First-principles data

Compound	Symmetry	Method	Result
tetragonal Ga2SiTe	#115	r²SCAN+rVV10	volume of the unit cell 101.8 Å³; number of atoms in the cell 4
monoclinic Sb4Se3SI4	#6	SevenNet-0+D3(BJ) (machine-learned potential)	volume of the unit cell (12 atoms) 367.4 Å³
triclinic NaMgBO3	#2	r²SCAN	volume of the unit cell 126.4 Å³; number of formula units Z 2
monoclinic C7H8Te	#4	r²SCAN+D3(BJ)	volume of the unit cell 364.2 Å³; number of atoms in the cell 32
CsCl-type CaHg	#221	r²SCAN	volume of the unit cell (2 atoms) 53.20 Å³
hexagonal Ir6Ge	#194	r²SCAN	volume of the unit cell (Z = 2) 199.6 Å³
Ca2MgO3	Immm	rev-vdW-DF2	volume of the unit cell (12 atoms) 149.1 Å³
orthorhombic Sr2Ag3Ga	#25	r²SCAN	volume of the unit cell 157.5 Å³; number of atoms in the cell 6
tetragonal AgZnPO4	#82	r²SCAN+D3(BJ)	volume of the unit cell (Z = 2) 196.0 Å³; volume per atom 14.00 Å³
triclinic VNICl3	#2	PET-OMAD-S+D3(BJ) (machine-learned potential)	volume of the unit cell 284.3 Å³; number of atoms in the cell 12
cyclododecasulfur (S)	-	PET-OMAD-S+D3(BJ) (machine-learned potential)	volume of the unit cell (24 atoms) 536.4 Å³
bromoform (CHBr3)	P63	r²SCAN+D3(BJ)	volume of the unit cell 238.3 Å³; number of formula units Z 2
monoclinic In2Sc3AlN6	#8	GGA-PBEsol	volume of the unit cell 327.7 Å³; number of atoms in the cell 24
tetragonal Cs2AgSiBr5Cl	#107	GGA-PBEsol	volume of the unit cell 587.4 Å³; number of atoms in the cell 20
orthorhombic Na2OsCl3Br3	#42	MACE-MPA-0 (machine-learned potential)	volume of the unit cell 1121 Å³; number of atoms in the cell 36
tetragonal Ti2WSi2	#127	r²SCAN	volume of the unit cell (Z = 2) 146.6 Å³
rhombohedral Sc2ZnSnO6	#146	GGA-PBEsol	volume of the unit cell (hexagonal axes) 347.3 Å³; number of atoms in the cell 30
tetragonal Hf2ZnGa	#123	optB88-vdW	volume of the unit cell 72.30 Å³; number of atoms in the cell 4
hexagonal TiN	#194	r²SCAN	volume of the unit cell 39.26 Å³; number of atoms in the cell 4
orthorhombic GeBi2S2Te2	#25	B3LYP	volume of the unit cell (Z = 2) 476.5 Å³
monoclinic Y2Ni2CGe2	#12	r²SCAN	volume of the unit cell 227.0 Å³; number of formula units Z 2
marcasite-type FeSe2	#58	r²SCAN	volume of the unit cell 98.68 Å³; number of formula units Z 2; volume per atom 16.45 Å³
tetragonal Sr4Fe3IrO12	#83	r²SCAN+U	volume of the unit cell 239.2 Å³; number of formula units Z 1
orthorhombic Si7C	#25	GFN1-xTB (tight binding)	volume of the unit cell 150.4 Å³; number of formula units Z 1
tetragonal K4Mg4Sb3As	#107	LDA	volume of the unit cell 690.8 Å³; number of formula units Z 2
orthorhombic Co4SSe3	#31	r²SCAN	volume of the unit cell 250.1 Å³; number of atoms in the cell 16; volume per atom 15.63 Å³
trigonal MgLaCu2Ga2	#164	MACE-MPA-0 (machine-learned potential)	volume of the unit cell 116.1 Å³; number of formula units Z 1
monoclinic AgCu5Sn2	#6	LDA	volume of the unit cell (Z = 1) 113.3 Å³
Rb3Sb2Cl9	P-3m1	r²SCAN+rVV10	volume of the unit cell 429.5 Å³; number of atoms in the cell 14
tetragonal Y2NBi	#129	GGA-PBEsol	volume of the unit cell (Z = 2) 181.2 Å³
monoclinic CuZnF5	#14	r²SCAN+U	volume of the unit cell (Z = 4) 321.2 Å³
trigonal LaScNi2Sn2	#164	GGA-PBEsol	volume of the unit cell 121.8 Å³; number of atoms in the cell 6; volume per atom 20.30 Å³